Calculated properties

[r2SCAN with HSE06 band edges] 24R-SiC, point defect As_Si, at (0, 0, 0.46), Wyckoff 3a: (0/+) CTL above the VBM = 2.54 eV, (0/+) CTL below the CBM = 0.06 eV; vs expt.: SiC (4H, P63mc): defect level below the conduction band = 127 meV (for As, donor, cubic site), defect level below the conduction band = 67 meV (for As, donor, hexagonal site, Hall effect)
[DD-RSH-CAM] SnIn2O5 (Cmcm, #63), point defect Sn_In: (0/+) CTL above the VBM = 4.22 eV, (0/+) CTL below the CBM = 0.03 eV
[DD-RSH-CAM] scheelite-type ZnSrF4, point defect Li_Sr: (0/+) CTL above the VBM = 2.44 eV, (0/+) CTL below the CBM = 9.41 eV, (−/0) CTL above the VBM = 3.92 eV, (−/0) CTL below the CBM = 7.93 eV
[HSE] ZnGaInO4 (P2/m, #10), Mg_Zn-V_In complex, ordered alloy phase (remark: the host may rearrange around Mg_Zn–v_In(0); Mg_Zn–v_In(-2) can rearrange into a lower defect; Mg_Zn–v_In can rearrange into a lower defect): (2−/0) CTL above the VBM = 1.24 eV, (2−/0) CTL below the CBM = 1.74 eV
[HSE] Sr2GaSiP (P21/m), Ga vacancy: (0/+) CTL above the VBM = 0.43 eV, (0/+) CTL below the CBM = 0.01 eV
[DD-RSH-CAM] La3BO3N2 (Pnma, #62), point defect C_O, Wyck. 4c, x/a = 0.4, y/b = 0.25, z/c = 0.42: (2−/−) CTL above the VBM = 2.42 eV, (2−/−) CTL below the CBM = 0.27 eV
[r2SCAN with HSE06 band edges] Aurivillius-phase SrBi2Ta2O9 (Cmc21), Er on Bi's site (remark: 4f levels left out): (0/4+) CTL above the VBM = 0.83 eV, (0/4+) CTL below the CBM = 2.92 eV
[HSE] ZnAgPO4 (P21/c, #14), point defect Al_Zn (remark: further charges may be stable): (0/+) CTL above the VBM = 3.45 eV, (0/+) CTL below the CBM = 0.14 eV
[PBE0] bixbyite In2O3, Ge_In-Zn_In complex: (0/+) CTL above the VBM = 0.90 eV
[r2SCAN with HSE06 band edges] Na2Ge3P3 (C2/m, #12), point defect H_i: (−/+) CTL above the VBM = 1.35 eV, (−/+) CTL below the CBM = 0.37 eV
[HSE] bixbyite Sc2O3, point defect Fe_i (remark: further charges may be stable): (0/+) CTL above the VBM = 5.37 eV, (0/+) CTL below the CBM = 0.34 eV
[HSE] Ti2Ca3O7 (Cmc21, #36), point defect La_Ca, at (0, 0.25, 0), Wyckoff 4a (remark: further charges may be stable): (0/+) CTL above the VBM = 4.06 eV, (0/+) CTL below the CBM = 0.00 eV
[r2SCAN+rVV10 with HSE06 band edges] AlGaAg2Se4 (I-4, #82), point defect F_Se: (−/+) CTL above the VBM = 1.09 eV, (−/+) CTL below the CBM = 0.79 eV
[r2SCAN+rVV10 with HSE06 band edges] BiAgP2S6 (P-1, #2), point defect V_Bi (remark: further charges may be stable): (−/+) CTL above the VBM = 0.46 eV, (−/+) CTL below the CBM = 1.45 eV, (3−/2−) CTL above the VBM = 0.78 eV, (3−/2−) CTL below the CBM = 1.13 eV
[r2SCAN+rVV10 with HSE06 band edges] Ba5SnTe6 (C2/m), interstitial Te (remark: further charges may be stable): (2+/4+) CTL above the VBM = 0.31 eV, (2+/4+) CTL below the CBM = 1.99 eV, (+/2+) CTL above the VBM = 0.60 eV, (+/2+) CTL below the CBM = 1.70 eV, (0/+) CTL above the VBM = 0.62 eV, (0/+) CTL below the CBM = 1.68 eV
[r2SCAN with HSE06 band edges] wurtzite-derived Mg2SbN3, point defect W_Sb (remark: further charges may be stable): (0/+) CTL above the VBM = 2.51 eV
[DD-RSH-CAM] MgN2H6Cl2 (C2/m, #12), point defect V_Cl (remark: The perfect crystal gains by a distortion that a defect or a carrier set off in another calculation, so it is probably unstable at 0 K, and these numbers are for the undistorted form): (0/+) CTL above the VBM = 6.40 eV, (0/+) CTL below the CBM = 2.27 eV, (−/0) CTL above the VBM = 7.07 eV, (−/0) CTL below the CBM = 1.60 eV
[HSE] amorphous Si33.33O66.67 (at.%), point defect N_O, mean of the individual site values (remark: this method failed its lab check; a learned potential made the glass; HSE06 spreads holes too much in silica): (0/+) CTL above the VBM = 1.19 eV, (0/+) CTL below the CBM = 6.30 eV, (−/0) CTL above the VBM = 3.83 eV, (−/0) CTL below the CBM = 3.66 eV
[HSE] Y2SrO4 (Cmcm, #63), point defect Y_Sr: (0/+) CTL above the VBM = 4.67 eV, (0/+) CTL below the CBM = 0.03 eV
[r²SCAN] monoclinic HfO2 (P21/c), S on O's site next to interstitial N (remark: S_O–N_i(+8) may not be converged; S_O–N_i(+6) may not be converged; S_O–N_i can rearrange into a lower defect; a level of S_O–N_i may be missing): (6+/8+) CTL above the VBM = -0.20 eV
[r2SCAN with HSE06 band edges] MgB2C2 (Cmce, #64), point defect V_B, 8f (0, 0.09, 0.22) (remark: further charges may be stable): (2−/−) CTL above the VBM = 1.68 eV, (2−/−) CTL below the CBM = 0.21 eV, (3−/2−) CTL above the VBM = 1.88 eV, (3−/2−) CTL below the CBM = 0.01 eV
[HSE] matlockite-type NdOCl, point defect V_O (remark: further charges may be stable; 4f levels left out): (+/2+) CTL above the VBM = 3.22 eV, (+/2+) CTL below the CBM = 2.84 eV, (0/+) CTL above the VBM = 4.15 eV, (0/+) CTL below the CBM = 1.92 eV
[r2SCAN with HSE06 band edges] orthorhombic Ca2Ge, point defect Ge_i: (0/+) CTL above the VBM = 0.15 eV, (0/+) CTL below the CBM = 0.59 eV, (−/0) CTL above the VBM = 0.36 eV, (−/0) CTL below the CBM = 0.38 eV, (2−/−) CTL above the VBM = 0.53 eV, (2−/−) CTL below the CBM = 0.21 eV
[r2SCAN with HSE06 band edges] NaBH4 (P42/nmc), Ge on B's site: (−/+) CTL above the VBM = 5.05 eV, (−/+) CTL below the CBM = 2.57 eV
[HSE] WLa2O6 (Pmn21, #31), point defect V_La, at (0, 0.04, 0), Wyckoff 2a (remark: further charges may be stable): (−/0) CTL above the VBM = 1.67 eV, (−/0) CTL below the CBM = 2.67 eV, (3−/−) CTL above the VBM = 1.76 eV, (3−/−) CTL below the CBM = 2.58 eV
[r2SCAN with HSE06 band edges] Ag2SiO3 (P212121, #19), point defect As_Si: (0/+) CTL above the VBM = 1.93 eV, (0/+) CTL below the CBM = 0.09 eV
[HSE] BeCdSe2 (Pna21, #33), point defect Li_Cd (remark: further charges may be stable): (−/0) CTL above the VBM = 0.10 eV, (−/0) CTL below the CBM = 2.72 eV
[r2SCAN with HSE06 band edges] PbBaF6 (R-3, #148), point defect H_i: (−/+) CTL above the VBM = 4.19 eV, (−/+) CTL below the CBM = 1.17 eV
[HSE] ScWN3 (R3c), W on N's site: (0/+) CTL above the VBM = 2.44 eV, (0/+) CTL below the CBM = 0.00 eV
[r2SCAN with HSE06 band edges] Ag5LaBa2S6 (C2/m, #12), point defect Zr_La (remark: further charges may be stable): (0/+) CTL above the VBM = 1.62 eV, (0/+) CTL below the CBM = 0.63 eV
[r2SCAN with HSE06 band edges] Sn3TiO8 (Immm, #71), point defect V_Ti (remark: further charges may be stable): (4−/3−) CTL above the VBM = 1.98 eV, (4−/3−) CTL below the CBM = 1.79 eV
[r2SCAN+rVV10 with HSE06 band edges] Cd2HgSe3 (Cc, #9), point defect La_Hg: (0/+) CTL above the VBM = 0.93 eV, (0/+) CTL below the CBM = 0.01 eV